Computed values

γ-In2Se3 (P61), electrons / r²SCAN+SOC / absolute Seebeck coefficient S(T = 900 K) at doping level N = 1e+18 cm⁻³ -411 uV/K / absolute Seebeck coefficient S(T = 900 K) at doping level N = 1e+19 cm⁻³ -223 uV/K / absolute Seebeck coefficient S(T = 900 K) at doping level N = 1e+20 cm⁻³ -91 uV/K